r2SCAN+rVV10 gives rhombohedral chromium zirconium sulfide (CrZr3S8) in R-3m an average phonon frequency of the Cr atoms of 183 cm⁻¹, an average phonon frequency of the Zr atoms of 145 cm⁻¹ and an average phonon frequency of the S atoms of 243 cm⁻¹.

r²SCAN predicts that MgLa2 in Cmcm (+1% biaxial strain in the (001) plane) (remark: without LO-TO splitting) has a maximum zone-center phonon frequency (no LO-TO splitting) of 197 cm⁻¹.

HSE06 gives Sr3Cu2RuO9 in P-3m1 a computed direct gap E_g^dir of 0.86 eV.

r²SCAN gives orthorhombic Sr3Cu11 intermetallic in Immm a Sr-4d N(E_F) per eV per Sr atom of 0.44 and a Cu-3d N(E_F) per eV per Cu atom of 0.079.

r²SCAN gives tetragonal GdAuZn2Ga intermetallic in I-4m2 a magnetization M of 1.47 Bohr magnetons per atom.

GGA-PBEsol gives Co substituting for Ni in SrCuNiP2 in I-4m2 (1 in 5) an average DOS within approximately ±0.4 eV of the Fermi level of 0.375 states/eV per atom.

r2SCAN+rVV10 predicts that orthorhombic cesium thallium niobium selenide (CsTl2NbSe4) in I222 has a N(E_F) including spin-orbit coupling of 0.009 per eV per atom.

r²SCAN gives rhombohedral La4Ni3Pb4 intermetallic in R3 a density of states at the Fermi energy of 0.70 per eV per atom.

LDA gives monoclinic CH3Cl in P2_1/c a harmonic mean of the directional hole effective masses of 2.870 m_0.

HSE06 predicts that C15 TaV2 in Fd-3m ((111) in-plane biaxial strain of +1.6%, no out-of-plane cell relaxation) has a lowest zone-center optical phonon frequency (negative if imaginary) of -86.32 cm⁻¹.

r2SCAN with spin–orbit coupling gives CdZnTeSe in Cc a valence-band spin-orbit splitting Δ_SO of 0.62 eV, a hole-band spin splitting of 0.00 meV, a conduction band spin-splitting energy of 0.00 meV and a conduction band spin splitting parameter α_c of 0.07 eV Å.

r²SCAN predicts that rutile-type ZrO2 has an avg. Bader charge (Zr) of 2.71 e and an avg. Bader charge (O) of -1.36 e.